Simulation summary

Zn5Co10Mo2Ta2Sc (space group I4/mmm) / DFT (r2SCAN) (remark: the magnetic order is undecided) / net magnetic moment per formula unit 1.50 μB
Ag5Pb2O6 (space group P-3m1) / DFT (r2SCAN) / net magnetic moment per formula unit 0.00 μB
VTi2ZrC4 (space group Cmmm) / DFT (r2SCAN) / net magnetic moment per formula unit 0.00 μB
Mn2Mg3Si4O14 (space group C2/c) / r2SCAN+U / net magnetic moment per formula unit 8.00 μB
OsFe2ZrB2 (space group Cmmm) / DFT-PBEsol (remark: another spin order may be lower) / net magnetic moment per formula unit 2.20 μB
V4SiSe4S4 (space group F-43m) / DFT (r2SCAN) / net magnetic moment per formula unit 0.00 μB
PbPdF6 (space group R-3) / DFT-PBE / net magnetic moment per formula unit 2.0 μB
InPb2Cl5 (space group Amm2) / HSEsol / net magnetic moment per formula unit 0.00 μB
Ni8CO (space group P4/mmm) / DFT-PBEsol (remark: another spin order may be lower) / net magnetic moment per formula unit 2.32 μB
HfZrRuCo (space group F-43m) / EV93 (remark: another spin order may be lower) / net magnetic moment per formula unit 0.98 μB
Mn2HfTeO8 (space group Cmmm) / PBEsol+SOC (remark: another spin order may be lower) / net magnetic moment per formula unit 6.00 μB
Ga2FeSc (space group Pnma) / DFT (r2SCAN) / net magnetic moment per formula unit 2.4 μB
RuRbIF5 (space group P2_1/m) / r2SCAN+rVV10 / net magnetic moment per formula unit 0.00 μB
RhLa4 (space group I4_1/amd) / DFT (r2SCAN) / net magnetic moment per formula unit 0.77 μB
VSnTlBr6 (space group P312) / r2SCAN+U+rVV10 / net magnetic moment per formula unit 0.00 μB
Co2ScSi2 (space group I4/mmm) / DFT-PBEsol / net magnetic moment per formula unit 0.00 μB
MgK2Si2N4 (space group C222) / hybrid DFT (HSE06) / net magnetic moment per formula unit 0.00 μB
SnCu4P10 (space group R3m) / DFT (r2SCAN) / net magnetic moment per formula unit 0.00 μB
BiPtSe (space group P213) / r2SCAN+rVV10 / net magnetic moment per formula unit 0.00 μB
GaCuHfSc (space group F-43m) / DFT-PBEsol / net magnetic moment per formula unit 0.35 μB
Mn5Cr(PO4)6 (space group P1) / r2SCAN+U / net magnetic moment per formula unit 1.00 μB
TlPtO3 (space group C2/m) / rev-vdW-DF2 / net magnetic moment per formula unit 0.00 μB
CdMg3O4 (space group Cmmm) / hybrid DFT (HSE06) / net magnetic moment per formula unit 0.00 μB
Mo2Ta2Ca3O12 (space group Pm) / r2SCAN+U / net magnetic moment per formula unit 0.00 μB